Calculated properties

Calculations on SrGa2As2 in R-3m with r2SCAN+rVV10 yield a real relative permittivity (n² − k²) at 633 nm of 17 and an imaginary relative permittivity (2nk) at 633 nm of 3.7.
With r²SCAN, we obtain for magnesium aluminium oxide in Cmcm (under uniaxial strain of +0.5% in the [001] direction) an energy relative to the unstrained structure of 0.247 meV per atom and a uniaxial tensile stress (negative in compression) of 1.847 GPa.
With r²SCAN, we obtain for WCrRuPt in Pmmm an average Bader volume of W of 14.0 Å^3, an average Bader volume of Cr of 9.7 Å^3, an average Bader volume of Ru of 15.1 Å^3 and an average Bader volume of Pt of 17.9 Å^3.
With r²SCAN, we obtain for LaYPdAg in Amm2 an elastic stiffness C11 of 95.2 GPa, an elastic stiffness C12 of 55.0 GPa, an elastic stiffness C13 of 61.6 GPa, an elastic stiffness C22 of 77.9 GPa, an elastic stiffness C23 of 54.7 GPa and an elastic stiffness C33 of 107 GPa.
Calculations on Mn2Rh2O7 in Fd-3m with r2SCAN+U yield a N_3d(EF) of Mn in states/(eV·Mn atom) of 0.32, a N_4d(EF) of Rh in states/(eV·Rh atom) of 0.91 and a N_2p(EF) of O in states/(eV·O atom) of 0.34.
Calculations on Mg6CuSi in Amm2 with r²SCAN yield a Vzz at the Cu nucleus of 1.06 ×10²¹ V/m², an EFG asymmetry (Cu) of 0.10, a magnitude of e²qQ/h at the Cu site of 5.63 MHz, a highest-frequency Cu NQR line of 2.82 MHz, a Vzz at the Si nucleus of -2.80 ×10²¹ V/m² and an EFG asymmetry (Si) of 0.78.
Calculations on a film of TlAlF4(001) on cubic C(100) with r2SCAN+rVV10 with HSE06 band edges yield a valence band step from C to TlAlF4 of -0.67 eV and a conduction band step from C to TlAlF4 of -0.71 eV.
Calculations on Li5Ni in P-62m with HSE06 (remark: without LO-TO splitting) yield an ω_max(Γ) of 428 cm-1.
Calculations on Ba4PuRu3O12 in R-3m with r2SCAN+U yield a nearest-neighbour Ru–O distance of 1.96 Å, a nearest-neighbour Pu–O distance of 2.18 Å and a nearest-neighbour Ba–O distance of 2.80 Å.
Calculations on Mn3SnN in Cmcm with r²SCAN (remark: doubtful: it relaxed to a cell whose proportions differ from the given one's by over 8%) yield a magnetic moment of 2.1 μ_B/atom. In experiments on Mn3SnN (perovskite, Pm-3m), the saturation moment per atom is 0.396 μB (ferromagnetic, per Mn atom).
Calculations on SrMgSbF in P4/nmm (at 600 K) with r²SCAN yield a 100 × F_cubic/F_harmonic at classical thermal displacements of 28, a percentage share of four-phonon interactions in the scattering of heat-conducting phonons of 17 and a tunnelling contribution as a percentage of thermal conductivity of 10.
Calculations on FeMoO3 in P-1 with r2SCAN+U (remark: the magnetic order is undecided) yield a largest local moment of 3.38 μ_B, a saturation magnetic polarisation Js of 0.00 T and an energy of the lowest non-ferromagnetic order relative to the ferromagnetic state of -72 meV per magnetic atom.
Calculations on ScTiRuIr in F-43m with r²SCAN yield a volume-normalized absorption cross section of a small nanosphere in water (400–700 nm) of 11 μm²/μm³ and a volume-normalized absorption cross section of a small nanosphere in water (700–1350 nm) of 3.4 μm²/μm³.
With PET-OMAD-S (machine-learned potential), we obtain for Pt2Al in Pmma (+3% (001) biaxial strain, out-of-plane dimension fixed) an energy relative to the unstrained structure of 35.68 meV per atom and a mean in-plane stress σ∥ (positive = tensile) of 12.17 GPa.
With r²SCAN, we obtain for CaRh2Sb2 in C2/m a N_3d(EF) of Ca in states/(eV·Ca atom) of 0.18, a N_4d(EF) of Rh in states/(eV·Rh atom) of 0.37, a N_5s(EF) of Sb in states/(eV·Sb atom) of 0.038 and a N_5p(EF) of Sb in states/(eV·Sb atom) of 0.26.
With r²SCAN, we obtain for InGa3As2Sb2 in Amm2 an average volume per atom of 27 Å^3/atom.
Calculations on K2HfF4BrCl in Cm (at a pressure of 3 GPa) with PBEsol yield an average volume per atom of 19 Å^3/atom.
Calculations on C7H11Cl3O in P-1 with r2SCAN+rVV10 yield a hole effective mass at 10° from the c* axis of 21 m_e.
With r²SCAN, we obtain for Ag6InSb in P4/mmm an intraband plasma frequency of 6.23 eV, a root mean square (RMS) electron velocity on the Fermi surface of 10.2 ×10⁵ m/s, a ρλ of 13.7 ×10⁻¹⁶ Ω m², an ωp,min of 5.29 eV, a plasma frequency along the direction where it is highest of 6.65 eV and a resistivity × MFP along the best axis of 12.1 ×10⁻¹⁶ Ω m².
Calculations on the hafnium self-interstitial in hafnium iodide in C2/c (at the allowed chemical potentials that minimize its formation energy) with r2SCAN+rVV10 with HSE06 band edges (remark: further charges may be stable) yield a formation energy E_f of the defect with charge -2 for a Fermi level at the top of the valence band of 7.44 eV.
Calculations on Zn6SSe2Te3 in Pm ((001) plane strained biaxially by +3%) with Stillinger-Weber (force field) yield an average volume per atom of 26 Å^3/atom.
Calculations on BiNiIn2O6 in R3 with r2SCAN+U yield an intraband plasma frequency of 1.14 eV, a root mean square (RMS) electron velocity on the Fermi surface of 2.00 ×10⁵ m/s, a ρλ of 110 ×10⁻¹⁶ Ω m², an ωp,min of 1.07 eV, a plasma frequency along the direction where it is highest of 1.27 eV and a resistivity × MFP along the best axis of 79.9 ×10⁻¹⁶ Ω m².
Calculations on the 237Np nuclear gamma resonance (NGR) spectrum of CeNpS3 in Pnma with r²SCAN yield a neptunium isomer shift referenced to NpAl2 of 23 mm/s.
With r2SCAN+rVV10, we obtain for the IrF3(0001)/InF3(0001) interface a work of separation of 1.88 J/m², a closest atomic contact across the interface of 2.01 Å and an interface dipole of 1.21 eV.